Compound  Symmetry  Functional  Remark  Net magnetic moment [μB per formula unit]
Ca4CoCuAg2N2  I4/mmm  optB88-vdW+SOC  another spin order may be lower  1.33
BaCeAu4Ge4  P4mm  DFT-r2SCAN  the magnetic order is undecided  0.00
Bi2MoO5  Pc  r2SCAN+rVV10  -  0.00
iron cordierite Fe2Al4Si5O18  -  r2SCAN+U  -  0.00
Na3ScPu2S6  C2/m  DFT-r2SCAN  -  0.00
Ac2CuTcO6  P-1  DFT-r2SCAN  -  0.00
Heusler TiCo2Si  -  DFT-PBEsol  -  1.97
CoFe  C2/m  WC  -  4.32
Zn3MoO5  P6_3/mmc  DFT-r2SCAN  -  0.00
Fe3PtNi2  P3m1  MS-PBEl  another spin order may be lower  9.93
TlVO3  Pbcm  r2SCAN+rVV10  -  0.00
Ag4Cl2F3  C2/c  DFT-r2SCAN  -  0.00
Mn2Al3Ga3  C222  DFT-HSE06  another spin order may be lower  6.03
Mo4GaSe8  F-43m  DFT-PBE  another spin order may be lower  0.94
Pd4Pt3Au  C2/m  DFT-r2SCAN  -  2.36
Zr3AsN3  P-31m  DFT-r2SCAN  -  0.00
TiFe5Al4  P4/mmm  DFT-r2SCAN  -  0.00
Cu8Ti3  C2/m  DFT-r2SCAN  another spin order may be lower  1.34
HgSi2H6  P2_1/c  r2SCAN+D4  -  0.00
HgZn6BeTe8  P-42m  r2SCAN+rVV10  -  0.00
NiFe2TiO6  R3  DFT-HSE06  -  8.0
Al2Te5  C2/m  r2SCAN+rVV10  -  0.00
NbMoMn3P5  R3m  r2SCAN+rVV10  the magnetic order is undecided  0.00
MnTe  I-4m2  RPBE  -  0.00